SCAN run on orthorhombic potassium cyanide [No. 59] (remark: in the model cell's axes, which needn't be the real crystal's) finished: elastic constant C11 = 28.3 GPa, elastic constant C12 = 3.4 GPa, elastic constant C13 = 20.9 GPa, elastic constant C33 = 42.9 GPa, elastic constant C44 = 3.5 GPa, elastic constant C66 = 4.6 GPa
MS2 run on cubic silicon hexaboride (remark: from a calculation that gave no moduli) finished: elastic constant C11 = 440 GPa, elastic constant C12 = 18.2 GPa, elastic constant C13 = 18.2 GPa, elastic constant C33 = 440 GPa, elastic constant C44 = -11.8 GPa, elastic constant C66 = -11.8 GPa
B3LYP run on monoclinic arsenic telluride (remark: it relaxed far from the starting structure; from a calculation that gave no moduli) finished: elastic constant C11 = 0.1 GPa, elastic constant C12 = 0.1 GPa, elastic constant C13 = -0.1 GPa, elastic constant C33 = 3.7 GPa, elastic constant C44 = 1.1 GPa, elastic constant C66 = -0.4 GPa
PET-OMat-S (machine-learned potential) run on Co2RuSn [Fm-3m] (remark: doubtful: the cell is unstable against strain in DFT) finished: elastic constant C11 = 163.3 GPa, elastic constant C12 = 175.7 GPa, elastic constant C44 = 90.56 GPa